Mo2RhPt (Pmm2) by MACE-MPA-0 (machine-learned potential) => unit cell volume 59.93 Å³, number of formula units Z 1, volume per atom 14.98 Å³
AgAu5Ga (P4/mmm) by r²SCAN => conventional cell volume 125.9 Å³, number of atoms in the cell 7
MnCmO4 (I41/amd) by r2SCAN+U => volume of the unit cell (24 atoms) 333.6 Å³
Pb2HgS2Se (P1) by PET-OMat-S (machine-learned potential) => unit cell volume 169.7 Å³, number of atoms in the cell 6
InAl2SbAs2 (Imm2) by LDA => conventional cell volume 310.2 Å³, number of formula units Z 2, volume per atom 25.85 Å³
SrLaPd2As2O2 (P4mm) by r²SCAN => volume of the unit cell 156.1 Å³, number of formula units Z 1
BaSrO2 (P4/mmm) by MACE-MPA-0 (machine-learned potential) => volume of the unit cell 79.33 Å³, number of formula units Z 1
Ca2Sn3Al (P1) by r²SCAN => volume of the unit cell (Z = 1) 161.0 Å³
Hf4Nb4NiPd3 (I4mm) by SevenNet-0 (machine-learned potential) => cell volume 432.6 Å³, number of atoms in the cell 24
BiNbTe4 (P-6m2) by rev-vdW-DF2 => unit-cell volume (Z = 1) 188.5 Å³, volume per atom 31.41 Å³
CdTiSO6 (P312) by LDA => conventional cell volume 93.31 Å³, number of formula units Z 1
CeTe3 (Cmcm) by r2SCAN+rVV10 => unit cell volume (Z = 4) 501.1 Å³, volume per atom 31.32 Å³
Ba2Sc2Ag2S4TeSe (Amm2) by rMS-RPBEl => conventional cell volume (24 atoms) 624.2 Å³, volume per atom 26.01 Å³
Th2NBiO (I-4m2) by LAK => unit-cell volume 226.3 Å³, number of formula units Z 2
GaB2NAs2 (P3m1) by BLYP => unit cell volume 84.09 Å³, number of atoms in the cell 6
Pb4SnTe5 (C2/m) by r²SCAN => unit cell volume (Z = 2) 687.3 Å³
CaLa2O2 (I4/mmm) by r²SCAN => unit-cell volume (Z = 2) 304.5 Å³, volume per atom 30.45 Å³
B3AlN3As (Pmm2) by PET-OMat-S (machine-learned potential) => unit cell volume 82.65 Å³, number of atoms in the cell 8, volume per atom 10.33 Å³
gamma-copper(I) bromide by RPBE => unit cell volume (Z = 4) 199.3 Å³
ThZr2O6 (P-31m) by r²SCAN => conventional cell volume (9 atoms) 128.7 Å³
BaY2O4 (Fd-3m) by HSE => cell volume V (56 atoms) 980.0 Å³
RuCo3Ni4Ge4 (P3m1) by r²SCAN => conventional cell volume (Z = 1) 142.6 Å³
Zr2VReGe2 (P-4m2) by GGA-PBEsol => cell volume V 99.71 Å³, number of formula units Z 1
Fe2PtNi5 (P4/mmm) by GGA-PBEsol => unit cell volume 90.58 Å³, number of formula units Z 1